Simulation summary

Within r2SCAN+rVV10, RuGa2 (Fm-3m, #225) is found to have a net magnetic moment of 0.00 μB/formula unit.
Within PBE, Li3VF6 (R-3, #148) (remark: another spin order may be lower) is found to have a net magnetic moment of 2.0 μB/formula unit.
Within r2SCAN, RuCoPbO6 (P312, #149) is found to have a net magnetic moment of 1.18 μB/formula unit.
Ta2Rh3Pd3 (Pmmm) was studied in r2SCAN, where its net magnetic moment equals 0.00 μB/formula unit.
Cs2Cu2TiSe4 (P4_2/mcm, #132) was studied in HSEsol, where its net magnetic moment equals 0.00 μB/formula unit.
Within r2SCAN, Sc6As2S (C2/m) is found to have a net magnetic moment of 0.00 μB/formula unit.
Pt2NiAgCo8 (P2/m, #10) was studied in PBEsol (remark: another spin order may be lower), where its net magnetic moment equals 15.06 μB/formula unit.
Ni2HfO4 (P4/nmm, #129) was studied in r2SCAN+U, where its net magnetic moment equals 0.00 μB/formula unit.
CoNiCu9Al (P3m1, #156) was studied in BLYP (remark: another spin order may be lower), where its net magnetic moment equals 1.17 μB/formula unit.
K2LiYSb2 (P-4m2, #115) was studied in r2SCAN, where its net magnetic moment equals 0.00 μB/formula unit.
Co2Pd4Ni5 (C2/m, #12) was studied in optPBE-vdW, where its net magnetic moment equals 8.16 μB/formula unit.
Within r2SCAN, BaPtC3 (P-3m1) is found to have a net magnetic moment of 0.00 μB/formula unit.